Calculations on monoclinic KSr2LaSe4 (P2/m) with HSE06 yield a calculated lowest direct bandgap of 2.20 eV, a bandgap calculated with spin–orbit coupling (SOC) of 2.06 eV and a calculated minimum direct band gap with spin-orbit coupling of 2.06 eV.
Calculations on monoclinic C12H8MoN2O4Zn (P2_1/m) with HSE06 yield a calculated lowest direct bandgap of 3.55 eV and a bandgap calculated with spin–orbit coupling (SOC) of 3.48 eV.
Calculations on triclinic C14H19IN2 (P-1) with HSE06 yield a calculated lowest direct bandgap of 4.62 eV, a bandgap calculated with spin–orbit coupling (SOC) of 4.38 eV and a calculated minimum direct band gap with spin-orbit coupling of 4.38 eV.
With HSE06, we obtain for C30H36Br2N2O4 (P-1) a calculated lowest direct bandgap of 2.59 eV and a bandgap calculated with spin–orbit coupling (SOC) of 2.56 eV.